Computed values

crystal	space group	system	theory	remark	result
N4H14S2O8	P-1	-	r2SCAN+rVV10	-	single-crystal elastic constant C45 -1.3 GPa; single-crystal elastic constant C46 -3.1 GPa; single-crystal elastic constant C56 -4.7 GPa
Al3B2N5	R3m	-	PET-MAD-S 1.6 (machine-learned potential)	-	volume 9 A^3/atom
rhombohedral Sb2Te3	R-3m	(01-111) surface, ending in Te (out of SbTe) over Sb (out of SbTe) and Te, from the bulk band edges	HSE	-	surface ionization energy 4.6 eV
film of PrMg (111) [Pm-3m] on Bi2Se3 (0001) [R-3m]	-	-	r2SCAN+rVV10	this method failed a lab check: work of separation	work of separation W_sep 2.95 J/m²
Pt(001) contact on GaN(0001) with Ga replaced by Zn at the interface	-	1.42×10¹⁴ atoms/cm²	HSE	a coarse k-mesh; a lone dopant may differ; an idealized interface; the same calculation in r2SCAN failed its lab check on Si and Ge	Schottky barrier height change for electrons relative to the clean interface 0.19 eV
HgTaSe2	P-6m2	-	r2SCAN+rVV10	-	shear modulus of elasticity 16 GPa; Young's modulus E 42 GPa
C24H36N2O4S2	P-1	-	r2SCAN+rVV10	-	principal EFG component Vzz at the N site -11.4 ×10²¹ V/m²; asymmetry parameter η of the N EFG tensor 0.14; absolute value of eQV_zz/h at the nitrogen nucleus 5.61 MHz; highest ν_NQR(N) 4.40 MHz; principal EFG component Vzz at the S site 3.51 ×10²¹ V/m²; asymmetry parameter η of the S EFG tensor 0.09
ferroelectric orthorhombic hafnium(IV) oxide	-	Hf-site Mg	r²SCAN	-	metastable (1-/2-) double acceptor level above the valence band 0.41 eV
SrMoO4	P21/c	Ta substituting for Mo, 1 in 4	r²SCAN	-	energy of substitution 0.3 eV
BiPd5Sb	P4/mmm	-	r²SCAN	-	total DOS at the Fermi energy calculated with SOC 0.68 per eV per atom
NaRbTe5	Cm	-	HSE	-	computed Eg (direct) 0.72 eV; computed fundamental gap including spin–orbit effects 0.44 eV; computed min. direct gap (incl. SOC) 0.62 eV
tin hexaselenohypodiphosphate (Sn2P2Se6)	P2_1/c	-	r2SCAN + spin-orbit coupling	The undoped crystal's own electrons and holes change the coefficient by 10 μV/K or more up to 10¹⁸ per cm³ at 900 K, and the second set's often at heavier doping and lower temperature too. Those values hang on the gap, and on giving electrons and holes the same relaxation time. r2SCAN usually makes a gap too narrow. HSE06 gives these bands a gap of 1.67 eV	intrinsic conductivity per unit relaxation time (σ/τ) at T = 900 K 0.0032 ×10¹⁸ per Ω m s
MgGeP2 (100) [I-42d] on top of Si (110) [Fd-3m], fit 2	-	-	r2SCAN+rVV10 with HSE06 band edges	-	band offset VBM(MgGeP2) − VBM(Si) -0.683 eV; band offset CBM(MgGeP2) − CBM(Si) 0.287 eV
schreibersite (triiron phosphide)	-	-	revTPSS	-	volume 11 A^3/atom
CuBeP	P4/nmm	-	r2SCAN shifted to the HSE06 gap	-	computed energy difference ΔE (absorption onset minus band gap) 0.77 eV; E_onset (direct absorption, α = 10/μm) 2.58 eV; 589 nm absorption coefficient due to k-conserving transitions 1.8 per μm; ideal solar cell efficiency η (thickness L = 0.5 μm, direct absorption) 12.8 %
Ni9HfGe2	P4/mmm	-	r²SCAN	-	color coordinate L* 82; CIE a* 1; CIELAB b* 8; chroma C* 8
Zr4AsN2S	P-6m2	(11-20) slab, slab thickness = 6.8 Å	HSE	-	electron work function 3.3 eV
NbPt on amorphous HfSiO4	-	-	r²SCAN	a learned potential made the glass; this method failed a lab check: effective work function on HfO₂	Φm,eff 4.25 eV
MoNb2O6	P-31m	ordered P-31m structure with 67% unlike-atom pairs	GGA-PBEsol	-	volume 11 A^3/atom
Cu5NaAs2S8	Pm	(320) slab	r²SCAN	may be polar	surface energy per unit area 0.3 J/m²
ZrTiNi2	P21/m	-	r²SCAN	-	bulk modulus 154 GPa
ZnIr2W	P4/mmm	-	r²SCAN	-	average W Bader charge 1.09 e; average Ir Bader charge -0.80 e; average Zn Bader charge 0.51 e
barium cerium(IV) phosphate (BaCe(PO4)2)	C2	-	r²SCAN	-	average Ba Bader charge 1.71 e; average Ce Bader charge 2.54 e; average P Bader charge 3.86 e; average O Bader charge -1.50 e
C24H16Cu4N30	P-1	-	r2SCAN+rVV10	-	single-crystal elastic constant C44 4.6 GPa; single-crystal elastic constant C55 7.4 GPa; single-crystal elastic constant C66 9.1 GPa; single-crystal elastic constant C14 1.4 GPa; single-crystal elastic constant C15 -4.2 GPa; single-crystal elastic constant C16 -5.9 GPa
In7GaS8	Pm	-	DD-RSH-CAM with spin-orbit coupling	-	computed E_gap 2.2 eV
In2Sr2O5	C2/m	conduction-band electrons	r2SCAN + spin-orbit coupling	-	(S²σ/τ)_max at room temperature 2.2 ×10¹⁰ W/(m K² s); (S²σ/τ)_max at T = 600 K 6.1 ×10¹⁰ W/(m K² s); (S²σ/τ)_max at T = 900 K 11 ×10¹⁰ W/(m K² s)
BiNaO2	C2/c	-	HSE	-	ion-clamped dielectric constant 4.52; refractive index 2.13; Δn 0.227; optical reflectivity at photon energies below Eg 0.130; αe 7.99 Å³ per formula unit
ilmenite-type CuVO3	R-3	interstitial H	r2SCAN with HSE06 band edges	-	unpaired-spin count for q = +1 0.00; unpaired-spin count for q = 0 1; unpaired-spin count for q = -1 0.00
ZnCo2Ca	R3m	-	r2SCAN + spin-orbit coupling	-	spin-only saturation magnetization μ₀M_s 0.42 T
CuLaSi	Immm	-	r²SCAN	-	position of the reflectivity dip 670 nm; reflectance at the dip 42 %
TlNa2K3Br6	C2/m	-	r2SCAN+rVV10	-	n(K 3p) per atom summed over filled states 6.0; occupied K 3p band centre relative to the VBM -12.40 eV; n(Tl 6s) per atom summed over filled states 1.9; occupied Tl 6s band centre relative to the VBM -3.28 eV; n(Tl 6p) per atom summed over filled states 0.9; n(Br 4p) per atom summed over filled states 5.7
RuDyAsO	P4/nmm	-	r²SCAN	-	Dy 5d contribution to N(EF) in states per eV per Dy atom 0.058; Ru 4d contribution to N(EF) in states per eV per Ru atom 0.71; As 4s contribution to N(EF) in states per eV per As atom 0.001; As 4p contribution to N(EF) in states per eV per As atom 0.11; O 2p contribution to N(EF) in states per eV per O atom 0.013